First-principles data

tetragonal SrNi4Si6 (space group I-42m) / r2SCAN / hull distance: 173 meV/atom / cohesive energy (E_coh): 4.71 eV atom⁻¹ / total DOS at the Fermi energy: 0.34 per eV per atom / Sommerfeld constant without mass enhancement: 8.9 mJ/(mol K²) / density ρ: 5.11 g cm⁻³
CaCrTeO6 (space group P-31c) / r2SCAN / isochoric molar heat capacity at 50 K: 19.8 J/(mol K) / isochoric molar heat capacity at 100 K: 59.4 J/(mol K) / isochoric molar heat capacity at 200 K: 123.3 J/(mol K) / isochoric molar heat capacity at 298 K: 162.9 J/(mol K) / isochoric molar heat capacity at 600 K: 205.2 J/(mol K) / isochoric molar heat capacity at 1000 K: 216.9 J/(mol K)
tetragonal Ba7Cd2Zn4Hf4O21 (space group I-4m2) / r2SCAN, harmonic, at constant volume / r2SCAN harmonic phonon heat capacity at 298 K: 794 J/(mol K)
tetragonal Ti8ON4 (space group P-4m2) / r2SCAN / phonon entropy at 50 K: 8 J/(mol K) / phonon entropy at 100 K: 44 J/(mol K) / phonon entropy at 200 K: 143 J/(mol K) / phonon entropy at 298 K: 233 J/(mol K) / phonon entropy at 600 K: 428 J/(mol K) / phonon entropy at 1000 K: 586 J/(mol K)
monoclinic Ag3Sn4Te8 (space group C2/m) / r2SCAN+rVV10 / hull distance: 44 meV/atom / cohesive energy (E_coh): 3.06 eV atom⁻¹ / total DOS at the Fermi energy: 0.39 per eV per atom / Sommerfeld constant without mass enhancement: 13.8 mJ/(mol K²) / density ρ: 7.01 g cm⁻³ / E_form (SOC): -0.156 eV atom⁻¹
tetragonal Nb2Co4AlGa (space group P4/mmm), P4/mmm order with 33% unlike pairs / PBEsol+DMFT / Sommerfeld constant: 18.008 mJ/(mol K²)
tetragonal Hf2CrPd9 (space group P4/mmm) / r2SCAN / hull distance: 0.0 meV/atom / cohesive energy (E_coh): 5.07 eV atom⁻¹ / total DOS at the Fermi energy: 0.40 per eV per atom / Sommerfeld constant without mass enhancement: 11.4 mJ/(mol K²) / density ρ: 12.2 g cm⁻³ / E_form (SOC): -0.643 eV atom⁻¹
NiAs-type TiTe (space group P63/mmc), at 4.5 GPa / PBEsol+DMFT / Sommerfeld constant: 4.968 mJ/(mol K²)
Hf4VFe5 (space group P4/mmm) / r2SCAN / hull distance: 110 meV/atom / cohesive energy (E_coh): 5.43 eV atom⁻¹ / total DOS at the Fermi energy: 0.50 per eV per atom / Sommerfeld constant without mass enhancement: 11.7 mJ/(mol K²) / density ρ: 11.48 g cm⁻³ / E_form (SOC): -0.101 eV atom⁻¹
cubic YRh3C (space group Pm-3m) / r2SCAN / hull distance: 8 meV/atom / cohesive energy (E_coh): 6.16 eV atom⁻¹ / total DOS at the Fermi energy: 0.09 per eV per atom / Sommerfeld constant without mass enhancement: 1.10 mJ/(mol K²) / density ρ: 9.51 g cm⁻³
tetragonal NbFeIr2 (space group P4/mmm) / r2SCAN / hull distance: 36 meV/atom / cohesive energy (E_coh): 6.79 eV atom⁻¹ / total DOS at the Fermi energy: 0.44 per eV per atom / Sommerfeld constant without mass enhancement: 4.12 mJ/(mol K²) / density ρ: 15.31 g cm⁻³ / E_form (SOC): -0.451 eV atom⁻¹
Co3GaGe2 (space group P6/mmm) / PBEsol+DMFT / Sommerfeld constant: 15.870 mJ/(mol K²)
InAs / r2SCAN+rVV10, harmonic / upper edge divided by lower edge of the lowest-frequency gap in the r2SCAN phonon spectrum (set to 1 without a gap): 1.08 / ZPVE (r²SCAN): 27.3 meV/atom / lattice vibrational entropy (r2SCAN, T = 298 K): 76.8 J/(mol K) [observed: standard entropy = 74.5 J/(mol K) (298 K)]
Y3Mg3IrCuZn (space group P-6) / r2SCAN / hull distance: 0.0 meV/atom / cohesive energy (E_coh): 3.76 eV atom⁻¹ / total DOS at the Fermi energy: 0.88 per eV per atom / Sommerfeld constant without mass enhancement: 18.72 mJ/(mol K²) / density ρ: 5.65 g cm⁻³ / E_form (SOC): -0.426 eV atom⁻¹
TaS3 (space group P21/m) / r2SCAN+rVV10 / hull distance: 46 meV/atom / cohesive energy (E_coh): 5.31 eV atom⁻¹ / total DOS at the Fermi energy: 0.23 per eV per atom / Sommerfeld constant without mass enhancement: 2.12 mJ/(mol K²) / density ρ: 6.37 g cm⁻³ / E_form (SOC): -0.914 eV atom⁻¹ [observed: TaS3 (monoclinic, P21/m): density = 6.2 g/cm³ (X-ray diffraction)]
monoclinic Na2AlNiO4 (space group P2/m), at 4 GPa / PBEsol+DMFT (remark: not the ground state) / Sommerfeld constant: 43.440 mJ/(mol K²)